We ran PET-OMat-S (machine-learned potential) on PtCaP (P2_13) and found that its unit cell volume (12 atoms) is 245.3 Å³ and its volume per atom is 20.45 Å³.

We ran MACE-MPA-0 (machine-learned potential) on Co2ZnGe (Cmmm) and found that its unit cell volume (Z = 2) is 94.87 Å³.

When ZnLiP (F-43m) is calculated with TPSS, the unit-cell volume is 187.2 Å³ and the number of formula units Z is 4.

We ran DFT-PBE on CoNi2Al (R3m) and found that its cell volume (hexagonal axes, 12 atoms) is 139.7 Å³.

When SiP (R-3m) is calculated with SevenNet-l3i5+D3(BJ) (machine-learned potential), the volume of the conventional unit cell (hexagonal axes) is 240.0 Å³ and the number of atoms in the cell is 12.

We ran hybrid DFT (HSE06) on ZnMg2As2 (P4_2/nmc) and found that its cell volume (Z = 2) is 224.1 Å³.

We ran DFT-PBEsol on ScLi2O6Cl (R-3) and found that its unit cell volume (hexagonal axes) is 271.8 Å³, its number of formula units Z is 3 and its volume per atom is 9.060 Å³.

We ran DFT-PBE on SnHfO4 (P2_1/c) and found that its conventional cell volume is 152.5 Å³ and its number of atoms in the cell is 12.